Calculated properties

Calculations on Sc8CAs3Te4 (R-3m) with r²SCAN yield an average Bader volume of Sc of 11.5 Å^3, an average Bader volume of C of 21.9 Å^3, an average Bader volume of As of 30.4 Å^3 and an average Bader volume of Te of 36.1 Å^3.

With r²SCAN, we obtain for Li4Sr3Ge2N6 (C2/m) an average Bader volume of Li of 3.1 Å^3, an average Bader volume of Sr of 17.3 Å^3, an average Bader volume of Ge of 9.7 Å^3 and an average Bader volume of N of 18.3 Å^3.

Calculations on Pb3O2(SO3) (Cmc2_1) with r2SCAN+rVV10 yield an average Bader volume of Pb of 24.4 Å^3, an average Bader volume of S of 11.4 Å^3 and an average Bader volume of O of 14.0 Å^3.

With r²SCAN, we obtain for SrNi2Zn (R3m) an average Bader volume of Sr of 21.0 Å^3, an average Bader volume of Ni of 19.1 Å^3 and an average Bader volume of Zn of 18.0 Å^3.

With r²SCAN, we obtain for strontium hexafluoroplumbate(IV) (Fm-3m) an average Bader volume of Sr of 17.8 Å^3, an average Bader volume of Pb of 12.9 Å^3 and an average Bader volume of F of 18.1 Å^3.

Calculations on SrPdBi3 (Pmn2_1) with r2SCAN+rVV10 yield an average Bader volume of Sr of 21.1 Å^3, an average Bader volume of Pd of 23.5 Å^3 and an average Bader volume of Bi of 34.5 Å^3.

With r²SCAN, we obtain for Ag4SeF (P2_1/m) an average Bader volume of Ag of 18.6 Å^3, an average Bader volume of Se of 26.1 Å^3 and an average Bader volume of F of 13.8 Å^3.

Calculations on CoMn2Te4 (Fd-3m) with r²SCAN yield an average Bader volume of Co of 16.1 Å^3, an average Bader volume of Mn of 12.9 Å^3 and an average Bader volume of Te of 34.8 Å^3.

Calculations on Zr4C3As (P63/mmc) with r²SCAN yield an average Bader volume of Zr of 12.2 Å^3, an average Bader volume of C of 15.2 Å^3 and an average Bader volume of As of 23.4 Å^3.

With r²SCAN, we obtain for In5Ga2Sn4 (C2/m) an average Bader volume of In of 26.4 Å^3, an average Bader volume of Ga of 20.5 Å^3 and an average Bader volume of Sn of 27.5 Å^3.

Calculations on Chevrel-phase TmMo6S8 with r²SCAN yield an average Bader volume of Tm of 15.5 Å^3, an average Bader volume of Mo of 13.1 Å^3 and an average Bader volume of S of 22.0 Å^3.

With r²SCAN, we obtain for Ba2Cu2GaF12 (P-1) an average Bader volume of Ba of 23.3 Å^3, an average Bader volume of Cu of 7.6 Å^3, an average Bader volume of Ga of 6.4 Å^3 and an average Bader volume of F of 12.9 Å^3.